Simulation summary

r2SCAN+rVV10 gives SrPtSb₂ in Cmcm a magnetic moment of 0.00 μB per formula unit.
PBEsol gives Ti₂Mo₂C₃ in C2/m a magnetic moment of 0.00 μB per formula unit.
r2SCAN+U+rVV10 predicts that CuPdBr₄ in C2/m has a magnetic moment of 0.00 μB per formula unit.
r2SCAN+D4 predicts that P₈S₁₉ in R3 has a magnetic moment of 0.00 μB per formula unit.